Calculated properties

SCAN predicts that YTi2N3 (space group I4/mmm, no. 139) (biaxially strained by +2% in the (001) plane, cell otherwise fixed) (remark: doubtful: the average over energy may be far from the value at the Fermi level itself, and can even change the other way) has a DOS within ~0.2 eV of EF of 0.421 states/eV per atom.
r²SCAN+U gives Ca2NiNb2O8 (space group C2/c, no. 15) a TCW of 6.8 K.
r²SCAN+U predicts that Bi2MnF11 (space group C2/c) has a plasma energy of 1.78 eV, a root-mean-square Fermi velocity of 4.00 ×10⁵ m/s, an interconnect figure of merit ρλ of 64.0 ×10⁻¹⁶ Ω m², a smallest intraband plasma frequency of 1.42 eV, a Drude plasma energy (maximum over directions) of 2.09 eV and a ρλ product along the best axis of 51.3 ×10⁻¹⁶ Ω m².
r²SCAN gives Np2Sb (space group P63/mmc) a ρλ along the worst axis of 29.5 ×10⁻¹⁶ Ω m².
r²SCAN predicts that Ni6GaAl (space group P4/mmm) has a d(log moment)/d(log volume) of 1.04 and an incompressibility K of 203 GPa.
r²SCAN gives NaLi2Ru6O12 (space group P-6, no. 174) a sodium electric field gradient (Vzz) of 1.88 ×10²¹ V/m², an electric field gradient asymmetry η at the sodium nucleus of 0.00, an absolute value of eQV_zz/h at the sodium nucleus of 4.72 MHz and a highest ν_NQR(Na) of 2.36 MHz.
r²SCAN gives La5IrSn2 (space group Pbam, no. 55) an E_form of -0.8 eV/atom.
HSE06+D3(BJ) gives SiSTe (space group R-3m) (-0.75% biaxial strain in the (0001) plane) (remark: without LO-TO splitting) a highest-frequency Γ mode without LO–TO splitting of 456 cm⁻¹.
rev-vdW-DF2 predicts that Cu3PO4 (space group P-3m1, no. 164) has an average electron effective mass of 0.81 m_e.
HSE06 predicts that a nearest-neighbor Si_N–V_N pair in beta-Si3N4 has a defect magnetic moment μ in the q = +3 state of 1 μB, a defect magnetic moment μ in the q = +2 state of 0 μB, a defect magnetic moment μ in the q = +1 state of 1 μB, a defect magnetic moment μ in the q = 0 state of 0 μB, a defect magnetic moment μ in the q = -2 state of 0 μB and a defect magnetic moment μ in the q = -3 state of 1 μB.
PBEsol gives the WPd2Ag (110) surface (space group P4/mmm, no. 123) (7.9 Å slab) a surface energy σ of 2.1 J/m^2.
r²SCAN+rVV10 gives Li2BaI4 (space group I-42d, no. 122) an energy above the convex hull of 39 meV atom⁻¹, a cohesive energy Ec of 3.25 eV/atom, a mass per unit volume of 4.17 g/cm³ and a DFT+SOC formation energy of -1.623 eV/atom.
r²SCAN predicts that the Zr3P (510) surface (space group P42/n, no. 86) has a vacuum work function of 3.4 eV.
r²SCAN predicts that MgNi4Zn (space group F-43m, no. 216) has a plasma energy of 4.86 eV, a root-mean-square Fermi velocity of 3.47 ×10⁵ m/s and an interconnect figure of merit ρλ of 7.51 ×10⁻¹⁶ Ω m².
r²SCAN+rVV10 predicts that Ba3SrNi2 (space group C2/m, no. 12) has a strontium electric field gradient (Vzz) of 4.58 ×10²¹ V/m², an electric field gradient asymmetry η at the strontium nucleus of 0.69, an absolute value of eQV_zz/h at the strontium nucleus of 33.8 MHz and a highest ν_NQR(Sr) of 5.40 MHz.
r²SCAN predicts that ThP (space group Fm-3m, no. 225) has a superconducting energy gap of 0.020 meV, a London magnetic penetration depth of 41 nm, a coherence length ξ of 5200 nm, a γ (with electron-phonon mass enhancement) of 4.4 mJ/(K² mol of formula units), a total density of states at EF (spin up + spin down) of 0.68 per eV per atom and a ħΩ_p of 5.7 eV.
r²SCAN+U predicts that Fe2PaTiO6 (space group P1, no. 1) has an absolute value of the spin moment μS at the Fe site (SOC included) of 3.37 μB, an absolute value of the spin moment μS at the Ti site (SOC included) of 0.66 μB and a net spin moment μS from a spin-orbit calculation of 1.00 μB per formula unit.
r²SCAN gives Sc4Zn3Ga (space group R-3m) a gallium electric field gradient (Vzz) of -0.18 ×10²¹ V/m², an electric field gradient asymmetry η at the gallium nucleus of 0.00, an absolute value of eQV_zz/h at the gallium nucleus of 0.735 MHz and a highest ν_NQR(Ga) of 0.367 MHz.
r²SCAN predicts that Ag2Au8Al3 (space group Cmmm, no. 65) has a CIELAB lightness L* of 88, a CIELAB a* (+ red, − green) of 2, a CIELAB b* of 5 and a chroma (C*ab) of 6.
r²SCAN predicts that Cr2N (space group P63/mmc) has a lowest zone-centre optic mode frequency (negative when imaginary) of -68.74 cm⁻¹.
HSE06+D3 predicts that Fe2(S2)(SO4)2·22H2O (space group P-1, no. 2) has a calculated E_gap of 1.8 eV.
PBEsol predicts that TiSiO4 (space group I-4m2, no. 119) has a V/N of 21 Å³ per atom.
r²SCAN gives Zr8Sn2Sb (space group C2/m, no. 12) a partial DOS of Zr 4d states at EF per eV and Zr atom of 1.06, a partial DOS of Sn 5s states at EF per eV and Sn atom of 0.026, a partial DOS of Sn 5p states at EF per eV and Sn atom of 0.23, a partial DOS of Sb 5s states at EF per eV and Sb atom of 0.011 and a partial DOS of Sb 5p states at EF per eV and Sb atom of 0.092.
r²SCAN gives Ta2VRu5B2 (space group P4/mbm, no. 127) (remark: metallic, and in good metals electrons carry most of the heat) a ratio of bulk modulus to shear modulus of 1.80, a longitudinal speed of sound of 6.57 km/s, a shear sound velocity of 3.71 km/s, a mean sound speed of 4.13 km/s, a Debye temperature of 527 K and a glass limit of κ_lat of 1.4 W m⁻¹ K⁻¹.
r²SCAN gives CaAu4P2 (space group Cmmm, no. 65) an E_form of -0.4 eV/atom.
r²SCAN gives RbH3P2O6 (space group P-1) a highest polar LO phonon frequency of 2946 cm⁻¹.
HSE06 predicts that RbPbPdF6 (space group Imma, no. 74) has a calculated lowest direct bandgap of 3.03 eV.
r²SCAN predicts that the (10-11) surface of MnCo3 (space group P-6m2) (ending in Co over Co and Mn and, on the other side, ending in Co over Mn) has an averaged surface energy E_surf of 1.83 J/m^2 and a mean tensile surface stress averaged over in-plane directions of -0.2 N/m.
r²SCAN+rVV10 shifted to the HSE06 gap gives Sn2OF2 (space group P21/m, no. 11) a calculated absorption onset energy minus bandgap of 1.41 eV, a direct absorption edge (α = 10 μm⁻¹) of 3.64 eV, a direct-transition absorption coefficient α(589 nm) of 0.00 per μm and an ideal solar cell efficiency η (thickness L = 0.5 μm, direct absorption) of 0.6 %.
r²SCAN gives CaCoB4 (space group Pbam, no. 55) an unscreened Drude plasma frequency ħω_p of 1.90 eV, a minimum unscreened plasma energy over polarizations of 1.62 eV, an energy of the lowest plasmon mode of 20.00 eV, a solar absorptance at zero transmittance of 56 %, a visible transmittance T_vis at a film thickness of 10 nm of 26 % and a width of the photon-energy range with hyperbolic dispersion of 0.00 eV.
SevenNet-l3i5 (machine-learned potential) predicts that Mg2LaPt (space group Cmcm, no. 63) has an E_form of -0.7 eV/atom.
HSE06 predicts that MgCd4O5 (space group I4/m, no. 87) (biaxial ε∥ = -1%, (100) plane) has a lowest zone-centre optic mode frequency (negative when imaginary) of 108.8 cm⁻¹.